Computed values

Formula, Method, Remark, Result
strontium selenide (100) (Fm-3m)/zinc telluride (110) (F-43m), r2SCAN+rVV10, -, work of separation 0.256 J/m²; shortest distance across 2.55 Å; interface dipole -0.978 eV
copper(100) (Fm-3m)/tungsten carbide (10-10) (P-6m2), r2SCAN+rVV10, -, work of separation 3.59 J/m²; shortest distance across 1.91 Å; contact potential -0.862 eV
Nb3Si2(110) (P4/mbm)/aluminum(110) (Fm-3m), r2SCAN+rVV10, -, work of separation 3.43 J/m²; shortest distance across 2.48 Å; contact potential 0.374 eV
lanthanum(0001) (P63/mmc)/cadmium sulfide (110) (F-43m), r2SCAN+rVV10, this method failed a lab check: work of separation, work of separation 2.11 J/m²
silica(001) (P41212)/sodium iodide (100) (Fm-3m), r2SCAN+rVV10, -, work of separation 0.05 J/m²; shortest distance across 2.14 Å; interface dipole 0.58 eV
SiGe(110) (F-43m)/Ba3As2O8(01-12) (R-3m), r2SCAN+rVV10, -, work of separation 1.43 J/m²; shortest distance across 1.59 Å; interface dipole 1.14 eV
calcium cyanamide (01-12) (R-3m)/calcium titanate (010) (Pnma), r2SCAN+rVV10, -, work of separation 1.16 J/m²; shortest distance across 2.21 Å; interface dipole -1.10 eV